First-principles data

With r²SCAN, we obtain for orthorhombic Ir3MgSc2 [No. 65] a bulk modulus of 172 GPa.

With r2SCAN+rVV10, we obtain for Cs2Hg3I8 [Cm] a bulk modulus of 10 GPa.

Calculations on rhombohedral ZrMnO3 [No. 148] with r2SCAN+U yield a bulk modulus of 156 GPa.

With r²SCAN, we obtain for hexagonal In5Ir9B4 [No. 189] a bulk modulus of 196 GPa.

With PET-OMAD-S (machine-learned potential), we obtain for orthorhombic AgLaSi [No. 63] a bulk modulus of 78 GPa.

With BEEF-vdW, we obtain for WMnFeAl [F-43m] a bulk modulus of 243 GPa.

With PET-OMat-S (machine-learned potential), we obtain for tetragonal Ni2PtCo [No. 123] a bulk modulus of 183 GPa.

With r2SCAN+D4, we obtain for Cu2WS7 [Cm] a bulk modulus of 23 GPa.

Calculations on monoclinic RuFeTe2Se2 [No. 6] with r2SCAN+rVV10 yield a bulk modulus of 120 GPa.

Calculations on tetragonal PdNiZr4 [No. 123] with GGA-PBEsol yield a bulk modulus of 133 GPa.

With r2SCAN+rVV10, we obtain for orthorhombic SnZn2Cs4GeTe8 [No. 22] a bulk modulus of 14 GPa.

Calculations on VS [P-6m2] with r²SCAN yield a bulk modulus of 133 GPa.

With r²SCAN, we obtain for Ag6CdGa [P4/mmm] a bulk modulus of 97 GPa.

Calculations on monoclinic Sc3SiTe2 [No. 12] with r2SCAN+rVV10 yield a bulk modulus of 72 GPa.

Calculations on CuBi [Pmma] with r2SCAN+rVV10 yield a bulk modulus of 48 GPa.

Calculations on monoclinic PtPd2K3Cs3C6 [No. 5] with r²SCAN yield a bulk modulus of 36 GPa.